Computed values

film of cubic Cu<sub>3</sub>NbSe<sub>4</sub>(100) on cubic Si(100)
functional: r2SCAN+rVV10
shortest interatomic distance across the interface: 2.42 Å

film of TaN(10-10) [P-62m] on hexagonal Al<sub>5</sub>C<sub>3</sub>N(0001)
functional: r2SCAN+rVV10
shortest interatomic distance across the interface: 1.98 Å
interface dipole (ID): 1.58 eV

film of cubic LaSe(100) on tetragonal NbP(001)
functional: r2SCAN+rVV10
shortest interatomic distance across the interface: 2.55 Å

film of orthorhombic perovskite SrNbO<sub>3</sub>(100) on cubic CdTe(110)
functional: r2SCAN+rVV10
shortest interatomic distance across the interface: 2.83 Å
interface dipole (ID): -2.31 eV

P3221 SiO2(10-10) on P63mc GaN(10-10)
functional: r2SCAN+rVV10
shortest interatomic distance across the interface: 1.78 Å

Fm-3m Al(100) on P63mc GaN(10-10)
functional: r2SCAN+rVV10
shortest interatomic distance across the interface: 1.90 Å
interface dipole (ID): -0.0519 eV

film of trigonal SiTe<sub>2</sub>(01-11) on orthorhombic GdAlO<sub>3</sub>(100)
functional: r2SCAN+rVV10
shortest interatomic distance across the interface: 1.67 Å
interface dipole (ID): 0.0319 eV

film of tetragonal InGaP<sub>2</sub>(001) [zincblende (100)] on B3 BeTe(100), lattice match 2
functional: r2SCAN+rVV10
shortest interatomic distance across the interface: 2.18 Å

Fd-3m ZnAl2O4(111) on Fd-3m MgAl2O4(111), fit 3
functional: r2SCAN+rVV10
shortest interatomic distance across the interface: 1.90 Å

Pm-3m TmTl(110) on I4/mmm Bi2O2Se(101)
functional: r2SCAN+rVV10
shortest interatomic distance across the interface: 2.00 Å

film of cubic YMg(110) on orthorhombic YF<sub>3</sub>(010)
functional: r2SCAN+rVV10
shortest interatomic distance across the interface: 2.04 Å
interface dipole (ID): 0.61 eV

film of cubic V<sub>3</sub>Ge(110) on cubic ZnSe(110)
functional: r2SCAN+rVV10
shortest interatomic distance across the interface: 2.44 Å
interface dipole (ID): -0.348 eV

film of MAX-phase Ti<sub>2</sub>GaN(10-10) on zircon-type ZrSiO<sub>4</sub>(100)
functional: r2SCAN+rVV10
shortest interatomic distance across the interface: 1.97 Å
interface dipole (ID): 0.15 eV

P-6m2 NbN(10-10) on Pbam Ca2SnO4(111)
functional: r2SCAN+rVV10
shortest interatomic distance across the interface: 1.90 Å
interface dipole (ID): 2.65 eV

film of trigonal NiTe<sub>2</sub>(0001) on rhombohedral MgAl<sub>2</sub>Se<sub>4</sub>(0001)
functional: r2SCAN+rVV10
shortest interatomic distance across the interface: 3.92 Å
interface dipole (ID): 0.23 eV

Fm-3m Co2FeAl(100) on P63mc BeO(10-10)
functional: r2SCAN+rVV10
shortest interatomic distance across the interface: 2.04 Å
interface dipole (ID): 0.469 eV

film of body-centered cubic Mo(110) on tetragonal MgF<sub>2</sub>(100)
functional: r2SCAN+rVV10
shortest interatomic distance across the interface: 2.25 Å
interface dipole (ID): -0.104 eV

C2/m Ni3Sn4(20-1) on P63/mmc Sc2O2S(0001)
functional: r2SCAN+rVV10
shortest interatomic distance across the interface: 2.13 Å
interface dipole (ID): 0.699 eV

Fm-3m Rh(111) on P-3m1 CaZn2As2(0001)
functional: r2SCAN+rVV10
shortest interatomic distance across the interface: 2.41 Å
interface dipole (ID): 1.25 eV

film of α-Al(100) on C-type Lu<sub>2</sub>O<sub>3</sub>(110)
functional: r2SCAN+rVV10
shortest interatomic distance across the interface: 1.86 Å
interface dipole (ID): 2.96 eV

film of body-centered cubic Nb(110) on cubic ZnAl<sub>2</sub>O<sub>4</sub>(110)
functional: r2SCAN+rVV10
shortest interatomic distance across the interface: 2.16 Å
interface dipole (ID): 0.377 eV

film of tetragonal BaNb<sub>4</sub>O<sub>6</sub>(001) on cubic KBr(100)
functional: r2SCAN+rVV10
shortest interatomic distance across the interface: 2.83 Å
interface dipole (ID): 0.23 eV

film of trigonal Ti<sub>2</sub>O(0001) on hexagonal AlN(10-10)
functional: r2SCAN+rVV10
shortest interatomic distance across the interface: 2.01 Å
interface dipole (ID): 1.12 eV

film of fcc Cu(110) on t-ZrO<sub>2</sub>(101), lattice match 2
functional: r2SCAN+rVV10
shortest interatomic distance across the interface: 2.00 Å
interface dipole (ID): 0.593 eV